According to r2SCAN+rVV10, with HSE06's ε∞, GdTlK$_{2}$I$_{6}$ [C2] has a largest squared coupling factor of the longitudinal thickness mode of 0.5 %, a maximum longitudinal piezoelectric voltage coefficient of 90.6 mV m/N, a maximum energy harvesting figure of merit e$_{31}$,f²/ε of 0.1 GPa and a max. thickness-shear k² of 0.5 %.

At the DFT (r2SCAN) level, CaNd2ZrN4 [Fmm2] shows a largest squared coupling factor of the longitudinal thickness mode of 15.3 %, a highest longitudinal piezoelectric charge constant of 29.8 pC/N, a piezoelectric coefficient e$_{33}$ along the direction of its maximum of 3.10 C/m2, a maximum effective transverse piezoelectric coefficient e$_{31}$,f of 3.08 C/m2, a maximum longitudinal piezoelectric voltage coefficient of 72.7 mV m/N and a maximum energy harvesting figure of merit e$_{31}$,f²/ε of 24.2 GPa.